Crystal & Space group & Case & Functional & Remark & Result & experimental value \\
\hline
Y$_3$KF$_{10}$ & Fm-3m, #225 & $\mathrm{H_{i}}$ defect & r2SCAN with HSE06 band edges & - & ε(+1/-1) − E$_v$ 5.84 eV; E$_c$ − ε(+1/-1) 3.33 eV & - \\
VSn$_2$F$_6$ & C2/m, #12 & - & r2SCAN+U+rVV10 & - & mean-field estimate of the ordering temperature 28 K; Curie–Weiss temperature 25 K; energy width of the spin-wave spectrum 9.3 meV; maximum magnon velocity 0.49 km s⁻¹ & - \\
IrNi$_9$Ge$_2$ & P4/mmm, #123 & - & r2SCAN with spin–orbit coupling & - & spin-only magnetisation 0.38 T & - \\
orthorhombic SnWO$_4$ & - & shear strain of +1.5% between the [001] and [100] directions & HSEsol & - & calculated E$_{gap}$ 2.14 eV & unstrained SnWO4 (α, Pnna): band gap = 1.7 eV (approximate) \\
β-MnO$_2$ & - & - & HSE06 & - & net spin moment 0.00 Bohr magnetons per atom & - \\
SnBe$_2$P$_2$Se & I-4m2, #119 & - & HSE06 & - & smallest HSE06 direct gap between the first and second conduction bands near the band edge (up to 5 eV) 0.36 eV & - \\
C$_{18}$H$_8$B$_2$N$_4$S$_4$ & P-1, #2 & - & r2SCAN+rVV10 & - & bulk modulus divided by modulus of rigidity 1.73; longitudinal sound velocity 3.82 km s⁻¹; v$_t$ 2.18 km s⁻¹; mean sound speed 2.43 km s⁻¹; Debye temperature θ$_D$ 312 K; minimum lattice contribution to the thermal conductivity 0.85 W/m-K & - \\
wulfenite (MoPbO$_4$) & I4$_1$/a, #88 & - & r2SCAN & - & C$_{16}$ -13.8 GPa & - \\
AlBe$_4$Ir & F-43m, #216 & - & r2SCAN+rVV10 & - & shear modulus 185 GPa; Young's modulus 422 GPa & - \\
WNb$_4$ & I4/m, #87 & +1.5% biaxial (001) strain at constant perpendicular cell length & rev-vdW-DF2 & - & average DOS within approximately ±0.2 eV of the Fermi level 1.207 states/eV per atom; energy difference ΔE with respect to the unstrained lattice 10.87 meV per atom; ⟨σ$_∥$⟩ (tension positive) 6.068 GPa & - \\
GaBa$_2$SbS$_5$ & Cmc2$_1$, #36 & - & r2SCAN+rVV10 & - & abs(C$_Q$) for Sb 239 MHz; highest nuclear quadrupole resonance frequency of antimony 71.8 MHz & - \\
6H-RuBaO$_3$ & - & $\mathrm{F_{O}}$ defect (site 1 of 2), 1 of 18 replaced & r2SCAN+D3(BJ)-ATM & - & average DOS within approximately ±0.4 eV of the Fermi level 0.624 states/eV per atom & - \\
Na$_4$Ga$_3$Ge$_3$O$_{12}$BH$_4$ sodalite & - & - & r2SCAN shifted to the HSE06 gap & - & refractive index in the long-wavelength limit 1.57; high-frequency dielectric constant ε$_∞$ 2.47; refractive index at 589 nm 1.59; ν$_d$ 48; direct absorption onset at α = 1 μm⁻¹ 5.88 eV; calculated absorption onset energy minus bandgap 0.31 eV & - \\
In$_2$Sr$_2$BaO$_6$ & I4mm, #107 & - & r2SCAN & - & hull distance 46 meV per atom; cohesive energy (E$_{coh}$) 4.93 eV/atom; theoretical density 5.96 g/cm3 & - \\
Sc$_2$SrF$_8$ & C2/m, #12 & $\mathrm{S_{F}}$ defect, on the 4g position, fractional coordinates 0, 0.26, 0 & r2SCAN with HSE06 band edges & further charges may be stable & N$_{unpaired}$ (q = +3) 0.00; N$_{unpaired}$ (q = +1) 0.00; N$_{unpaired}$ (q = 0) 1; N$_{unpaired}$ (q = -1) 0.00 & - \\
Zn$_4$Au$_3$Mg & Immm, #71 & - & r2SCAN & - & formation energy from the elements -0.27 eV/atom & - \\
Hf2NbRh & P4/mmm & - & r2SCAN & - & N(E$_F$) with SOC 0.88 per eV per atom; cohesive energy per atom with spin-orbit coupling (SOC) 6.38 eV/atom & - \\
Cs2AgNpI6 & P-3m1 & - & HSE06 & - & calculated smallest valence-to-conduction band separation at the same k-point 3.24 eV & - \\
α-GeTe & R3m & - & r2SCAN with spin–orbit coupling & The undoped crystal's own electrons and holes change the coefficient by 10 μV/K or more up to 10¹⁸ per cm³ at 600 K and up to 10¹⁹ at 900 K, and the second set's often at heavier doping and lower temperature too. Those values hang on the gap, and on giving electrons and holes the same relaxation time. r2SCAN usually makes a gap too narrow. HSE06 gives these bands a gap of 0.61 eV & thermoelectric power of the undoped crystal at 300 K with density-of-states scattering -312 μV K⁻¹; thermoelectric power of the undoped crystal at 600 K with density-of-states scattering -98 μV K⁻¹; thermoelectric power of the undoped crystal at 900 K with density-of-states scattering -8 μV K⁻¹ & - \\
ZnNiSc$_2$Si$_2$ & Pmm2, #25 & - & r2SCAN & - & average DOS within approximately ±0.2 eV of the Fermi level 0.481 states/eV per atom; direction-averaged Drude plasma frequency 4.613 eV; product of resistivity and electron mean free path, averaged over directions 12.43 10⁻¹⁶ Ω m² & - \\
(101) TlNaF$_4$ surface & P4/mmm, #123 & - & band alignment in G0W0 (on r2SCAN's bands) & - & surface G0W0 ionization potential 10.87 eV; E$_{vac}$ − E$_{CBM}$ (G0W0, most stable face) 5.75 eV & - \\
SnGa$_3$Sr & Imm2, #44 & - & r2SCAN & - & mean atomic volume 23.8 Å³/atom & - \\
CaLaAu3 & Cmcm & - & r2SCAN & - & mean atomic volume 24.8 Å³/atom & - \\
P-31m Ta2N(0001) on I41/amd ThSiO4(110) & - & - & r2SCAN+rVV10 & this method failed a lab check: work of separation & work of interfacial separation 2.07 J/m^2 & - \\
glassy GeTeS (atomic ratio Ge:Te:S = 8:9:83) & - & - & r2SCAN+rVV10 & a learned potential made the glass; this method failed its lab check; its conductivities tend to be low & Allen–Feldman κ at 600 K 0.155 W/m-K & - \\
LuCmV2O8 & I-4m2 & - & r2SCAN & - & hole effective mass in the ab plane 13 mₑ; hole effective mass along [001] 6.3 mₑ & - \\
C15 Laves phase V$_2$Ta & - & for T = 600 K & r2SCAN & - & median mean free path of heat carriers 34 nm; median speed of heat-carrying phonons 2.4 km s⁻¹; median τ of heat-carrying phonons 13 ps & - \\
In$_2$SrGe & P2$_1$/m, #11 & - & r2SCAN & - & ρλ product along the least favorable axis 83.8 ×10⁻¹⁶ Ω m² & - \\
SnPtYb & P-62m, #189 & - & r2SCAN & - & V$_{zz}$(Sn) 6.17 ×10²¹ V/m²; quadrupole asymmetry parameter for tin 0.78 & - \\
Sn$_2$FeLa$_6$S$_{14}$ & P3, #143 & - & r2SCAN and HSE06 & - & highest longitudinal-optic (LO) polar mode frequency 403 1/cm & - \\
TcKCsF$_6$ & P-31c, #163 & - & r2SCAN shifted to the HSE06 gap & - & ordinary refractive index at 589 nm 1.45; n (E ∥ c, λ = 589 nm) 1.44 & - \\
BiScTeO6 & P-31c & (10-10) surface, ending in Sc (out of ScTe) over 2 O, 2 O, Te (out of ScTe) and 2 O & r2SCAN & - & Sc surface-atom displacement along the outward normal, referenced to the slab center -0.27 Å & - \\